{"formula": "BiInO3", "sg": "Pna21", "case": "O vacancy, site 4a at 0.17 0.16 0.23", "xc": "DD-RSH-CAM", "remark": "further charges may be stable", "(+2/0) defect level above the top of the valence band [eV]": 2.83, "(+2/0) defect level below the bottom of the conduction band [eV]": 1.97}
{"formula": "FeHf₁₅N₈", "sg": "Imm2", "xc": "r²SCAN", "largest atomic magnetic moment [μB]": 2.90, "magnetization [T]": 0.00, "magnitude of the spin polarisation P at the Fermi energy [%]": 0.00, "energy of the lowest non-ferromagnetic order relative to the ferromagnetic state [meV per magnetic atom]": -14}
{"formula": "InB₃O₆", "sg": "C2", "xc": "r²SCAN", "strongest IR peak position [cm^-1]": 1440, "infrared intensity I_IR of the strongest IR-active phonon [km/mol]": 2418, "total intensity of the IR-active modes [km/mol]": 8927, "ω_LO,max [cm^-1]": 1576}
{"formula": "InGa₃O₆", "sg": "Cm", "case": "antisite In on the Ga sublattice (In(Ga)), site 2a at 0.79 0 0.25, in the growth that favours it most", "xc": "r2SCAN with HSE06 band edges", "remark": "The perfect crystal gains by a distortion that a defect or a carrier set off in another calculation, so it is probably unstable at 0 K, and these numbers are for the undistorted form", "defect formation energy ΔH_D,q (q = 0, E_F = E_V) [eV]": 0.01}
{"formula": "Ca₁₂Ag₆Ga", "sg": "Im3̄", "xc": "r²SCAN", "plasma frequency [eV]": 2.26, "r.m.s. Fermi speed [×10⁵ m/s]": 2.77, "product of resistivity and mean free path [×10⁻¹⁶ Ω m²]": 29.3}
{"formula": "Mg₂IrAl₃", "sg": "P6₃/mmc", "xc": "r²SCAN", "average Mg Bader charge [e]": 1.60, "average Ir Bader charge [e]": -5.03, "average Al Bader charge [e]": 0.61}
{"formula": "K₃InSb₂", "sg": "Ibam", "xc": "r2SCAN+rVV10", "indium electric field gradient (V_zz) [×10²¹ V/m²]": 1.16, "asymmetry parameter η of the In EFG tensor": 0.38, "magnitude of the In quadrupole coupling constant [MHz]": 21.7, "highest nuclear quadrupole resonance frequency of indium [MHz]": 3.58, "antimony electric field gradient (V_zz) [×10²¹ V/m²]": -25.4, "asymmetry parameter η of the Sb EFG tensor": 0.14}
{"formula": "Mg₅Ag₂In₂", "sg": "Cmce", "xc": "r²SCAN", "silver electric field gradient (V_zz) [×10²¹ V/m²]": -6.10, "asymmetry parameter η of the Ag EFG tensor": 0.31, "indium electric field gradient (V_zz) [×10²¹ V/m²]": 6.37, "asymmetry parameter η of the In EFG tensor": 0.15, "magnitude of the In quadrupole coupling constant [MHz]": 119, "highest nuclear quadrupole resonance frequency of indium [MHz]": 19.8}
{"formula": "Sc(OH)Br2·5H2O", "sg": "P-1", "xc": "r2SCAN+rVV10", "minimum oxygen–hydrogen bond distance d_min [Å]": 0.97, "minimum scandium–oxygen bond distance d_min [Å]": 2.06, "minimum hydrogen–bromine bond distance d_min [Å]": 2.24}
{"formula": "Rb3TiOF5", "sg": "I4mm", "xc": "r²SCAN", "energy above the hull (EAH) [meV per atom]": 0.0, "E_coh [eV atom⁻¹]": 4.66, "density [g/cc]": 3.66}
{"formula": "Ba₂Pt₆ZnAs", "sg": "C2/m", "xc": "r²SCAN", "g(E_F) [per eV per atom]": 0.36}
{"formula": "P6₃mc MoN(101̄0) deposited on F4̄3m VFeSb(100)", "xc": "r2SCAN+rVV10", "shortest film–substrate distance [Å]": 1.99, "dipole-induced potential shift at the interface [eV]": 0.37}
{"formula": "Ba₂Pd₆InBi", "sg": "C2/m", "xc": "r²SCAN", "unscreened free-carrier plasma energy ħω_p [eV]": 2.59, "minimum Drude plasma frequency over polarization directions [eV]": 1.96, "first (lowest) plasmon energy [eV]": 21.09, "solar-weighted absorptance of an optically thick sample [%]": 47, "light transmittance τ_v of a 10 nm layer [%]": 25, "hyperbolic window width [eV]": 0.00}
{"formula": "zinc molybdenum oxide", "sg": "P2/c", "case": "-4.5% biaxial strain in the (100) plane", "xc": "DD-RSH-CAM", "calculated energy gap [eV]": 4.69, "lab value": "unstrained ZnMoO4 (wolframite, P2/c): band gap 3.22 eV"}
{"formula": "Ni₂CoAl₃", "sg": "P4/mmm", "xc": "HSE06", "remark": "doubtful: it includes the strain energy of another functional's geometry", "formation energy [eV atom⁻¹]": -0.64}
{"formula": "C5H6O3", "sg": "P212121", "xc": "r2SCAN+rVV10", "energy above the hull (EAH) [meV per atom]": 186, "E_coh [eV atom⁻¹]": 4.86, "density [g/cc]": 1.57}
{"formula": "HoYAg₂Te₄", "sg": "Cmm2", "xc": "r2SCAN+rVV10", "minimum silver–tellurium bond distance d_min [Å]": 2.88, "minimum holmium–tellurium bond distance d_min [Å]": 3.00, "minimum yttrium–tellurium bond distance d_min [Å]": 3.02}
{"formula": "Ba₆RhP₂I₃", "sg": "C2/m", "xc": "r2SCAN+rVV10", "formation energy [eV atom⁻¹]": -1.47}
{"formula": "C7H7N2O8Pr", "sg": "P-1", "xc": "r2SCAN+rVV10", "B/G": 2.30, "longitudinal speed of sound [km s⁻¹]": 4.31, "v_t [km s⁻¹]": 2.26, "average sound velocity [km s⁻¹]": 2.53, "Θ_D [K]": 349, "minimum lattice contribution to the thermal conductivity [W/(m·K)]": 1.1}
{"formula": "(010)-oriented Ca₃AlN₃ surface", "sg": "P2₁/c", "case": "outermost layer 2 Ca, subsurface Ca", "xc": "r²SCAN", "height of occupied surface states above the valence-band maximum (VBM) [eV]": 0.29, "onset of empty surface states below the bulk CB edge [eV]": 1.32, "azimuthally averaged tensile surface stress [N/m]": 0.7}
{"formula": "InTaF6", "sg": "P1", "xc": "r²SCAN", "main Raman peak position [cm^-1]": 681, "percent of the area under the Raman spectrum due to the strongest band": 48, "scattering efficiency of the strongest Raman-active phonon [×10⁻⁹ per cm per sr]": 120, "Raman scattering efficiency integrated over the whole spectrum [×10⁻⁹ per cm per sr]": 240, "average ion-clamped dielectric constant": 2.69}
{"formula": "La₃AgSnS₇", "sg": "P6₃", "xc": "HSE06", "ε_∞": 6.43, "index of refraction": 2.54, "birefringence Δn": 0.010, "R (below E_g)": 0.189, "optical polarizability [Å³ per formula unit]": 44.3}
{"formula": "NaHF2", "sg": "Pnnm", "case": "(001) surface, 6.9 Å film", "xc": "PBEsol", "surface electron affinity χ [eV]": 1.62}
{"formula": "silver(I) hexafluorophosphate", "sg": "Fm3̄m", "xc": "r²SCAN", "remark": "has imaginary modes", "ε_∞": 1.83, "index of refraction": 1.35, "birefringence Δn": 0.000, "R (below E_g)": 0.023, "optical polarizability [Å³ per formula unit]": 7.00, "ω_LO,max [cm^-1]": 894}
{"formula": "MgRh₄CuGa₂", "sg": "P4/mmm", "xc": "r²SCAN", "R(450 nm) [%]": 51, "R(550 nm) [%]": 51, "R(633 nm) [%]": 51, "R(650 nm) [%]": 52}
{"formula": "WZr₂S₃Se₃", "sg": "P3m1", "xc": "rVV10", "lowest optical phonon frequency at Γ (imaginary shown as negative) [cm^-1]": 23.71}
{"formula": "Pt₅SnSi", "sg": "P4/mmm", "xc": "r²SCAN", "g(E_F) [per eV per atom]": 0.14}
{"formula": "calcium scandium oxide", "sg": "Fd3̄m", "case": "Ca self-interstitial (Caᵢ)", "xc": "r2SCAN with HSE06 band edges", "remark": "further charges may be stable", "number of unpaired electrons in the +2 charge state": 0.00, "number of unpaired electrons in the +1 charge state": 1}
{"formula": "Sc₂ZrSnC", "sg": "P4/mmm", "xc": "r²SCAN", "plasma frequency [eV]": 3.57, "r.m.s. Fermi speed [×10⁵ m/s]": 4.18, "product of resistivity and mean free path [×10⁻¹⁶ Ω m²]": 16.6, "lowest Drude plasma frequency [eV]": 3.40, "maximum plasma frequency [eV]": 3.89, "ρλ along the most favorable axis [×10⁻¹⁶ Ω m²]": 14.4}
{"formula": "SrLa₂Ru", "sg": "P3̄m1", "xc": "r²SCAN", "ρ × λ (worst axis) [×10⁻¹⁶ Ω m²]": 36.7, "current spin polarisation P [%]": 22}
{"formula": "Sc₃ZrPt₁₂", "sg": "P4/mmm", "xc": "r²SCAN", "zirconium electric field gradient (V_zz) [×10²¹ V/m²]": -0.39, "asymmetry parameter η of the Zr EFG tensor": 0.00, "magnitude of the Zr quadrupole coupling constant [MHz]": 1.66, "highest nuclear quadrupole resonance frequency of zirconium [MHz]": 0.498}
{"formula": "YWN3", "sg": "C2/c", "case": "O on N's site, site 8f at 0.13 0.24 0.15", "xc": "r2SCAN with HSE06 band edges", "remark": "further charges may be stable", "ZPL energy for hole capture by the 0 charge state [eV]": 2.74, "E_rel (h⁺ capture at q = 0) [eV]": 0.33, "average phonon energy for hole capture in charge state 0 [meV]": 85, "lower-bound estimate of the Huang–Rhys parameter S for hole trapping in charge state 0": 3.8, "ΔE_b (classical, nonradiative hole capture, q = 0) [eV]": 4.47, "photoluminescence peak energy for radiative recombination of a valence-band hole with the defect in charge state 0 [eV]": 2.42}